First-principles data

[r2SCAN+rVV10] Ti(H₂PO₄)(PO₄) [#14]: elastic stiffness C44 = 18.6 GPa, elastic stiffness C55 = 37.4 GPa, elastic stiffness C66 = 17.2 GPa, elastic stiffness C15 = 17.9 GPa, elastic stiffness C25 = 3.7 GPa, elastic stiffness C35 = -0.4 GPa
[r2SCAN+rVV10] AcHI₂ [#160]: average Bader volume per Ac atom = 24.5 Å³, average Bader volume per H atom = 10.2 Å³, average Bader volume per I atom = 47.6 Å³